r²SCAN gives MnNi5 (Cmmm, orthorhombic) a cell volume V (Z = 2) of 131.8 Å³ and a volume per atom of 10.98 Å³.

r2SCAN+rVV10 predicts that Sb3AsS6 (Pmc2_1, orthorhombic) has a unit cell volume of 480.4 Å³ and a number of atoms in the cell of 20.

SOGGA predicts that MnCo2Al5 (I4/mmm, tetragonal) has a cell volume (16 atoms) of 202.5 Å³.

B3LYP gives CaSmAlTiO6 (Pc, monoclinic) a cell volume (20 atoms) of 220.6 Å³.

GGA-PBE predicts that Tb2FeC4 (Ibam, orthorhombic) has a cell volume V of 367.1 Å³ and a number of formula units Z of 4.

r²SCAN gives MgYPd2 (P4/mmm, tetragonal) a unit cell volume (Z = 1) of 74.74 Å³ and a volume per atom of 18.68 Å³.

GGA-PBEsol gives Hf6PbAs2 (P3, trigonal) a unit cell volume of 358.1 Å³ and a number of formula units Z of 2.

GGA-PBEsol predicts that NaAsCO (R3m) has a volume of the unit cell (hexagonal axes) of 357.4 Å³ and a number of atoms in the cell of 12.

GGA-PBEsol gives Mo3Si4 (I4/mmm, tetragonal) a unit cell volume of 189.8 Å³, a number of formula units Z of 2 and a volume per atom of 13.56 Å³.

r²SCAN gives Sn4Ge2SbAs3 (P3m1, trigonal) a conventional cell volume (10 atoms) of 295.3 Å³.

GGA-PBEsol predicts that Na4Br3Cl (Pm-3m) has a conventional cell volume (8 atoms) of 201.4 Å³.

SevenNet-0 (machine-learned potential) gives U2Fe3Al (P6_3/mmc, hexagonal) (remark: doubtful: it relaxed to a cell whose proportions differ from the given one's by over 8%) a conventional cell volume of 184.1 Å³ and a number of atoms in the cell of 12.

r²SCAN predicts that Y2CuPd (Fm-3m, cubic) has a unit cell volume of 338.2 Å³, a number of formula units Z of 4 and a volume per atom of 21.14 Å³.

HSE predicts that CGe7 (Pmm2) has a cell volume (Z = 1) of 158.0 Å³ and a volume per atom of 19.75 Å³.

r²SCAN predicts that Si3N4 (P6/m, hexagonal) has a volume of the unit cell (Z = 6) of 513.2 Å³.

GGA-PBE gives YHg (Pm-3m) a unit cell volume (Z = 1) of 51.95 Å³.

DFT-LDA gives V5Tl (Cmmm) a volume of the unit cell of 167.7 Å³, a number of atoms in the cell of 12 and a volume per atom of 13.98 Å³.

MACE-MPA-0 (machine-learned potential) gives LaLuO3 (Imma) a unit cell volume (20 atoms) of 296.4 Å³ and a volume per atom of 14.82 Å³.

GGA-PBE gives InGaPAs (P-4m2) a volume of the conventional unit cell of 200.0 Å³, a number of atoms in the cell of 8 and a volume per atom of 25.00 Å³.

PET-OMAD-S (machine-learned potential) gives Ge7Si (P-4m2) a volume of the unit cell (8 atoms) of 179.0 Å³ and a volume per atom of 22.37 Å³.

r²SCAN gives In2Al3P2Sb3 (R3m) a volume of the unit cell (hexagonal axes, 30 atoms) of 835.9 Å³.

GGA-PBE predicts that AlIn5P3As3 (Cm, monoclinic) has a unit cell volume of 640.8 Å³ and a number of formula units Z of 2.

SCAN gives CsIO3 (R3m, rhombohedral) a unit cell volume (hexagonal axes) of 304.6 Å³ and a number of atoms in the cell of 15.

r2SCAN+rVV10 predicts that Ba5BiAt5 (C2/m, monoclinic) has a volume of the conventional unit cell (22 atoms) of 1062 Å³ and a volume per atom of 48.28 Å³.

r²SCAN gives YAl4N5 (P21) a conventional cell volume of 916.8 Å³ and a number of formula units Z of 8.

r²SCAN predicts that Ba4Au3Bi (I4/mmm, tetragonal) has a conventional cell volume of 548.2 Å³ and a number of atoms in the cell of 16.

GGA-PBEsol gives Y3Pt2Ga4 (C2/m, monoclinic) a unit cell volume of 351.8 Å³, a number of formula units Z of 2 and a volume per atom of 19.55 Å³.

SevenNet-0 (machine-learned potential) gives Nb6C5P (P-31m, trigonal) a cell volume V (12 atoms) of 147.8 Å³.

r²SCAN gives AuTi2S4 (Fd-3m, cubic) a cell volume (Z = 8) of 1080 Å³.

DFT-LDA gives C7H5N3O6 (P-1, triclinic) a unit cell volume (42 atoms) of 396.4 Å³.

PET-OMat-S (machine-learned potential) gives YCo5 (P6/mmm, hexagonal) a unit-cell volume (Z = 1) of 82.23 Å³ and a volume per atom of 13.71 Å³.

rVV10 predicts that Sn3STe3Se2 (P1) has a unit cell volume of 261.5 Å³ and a number of formula units Z of 1.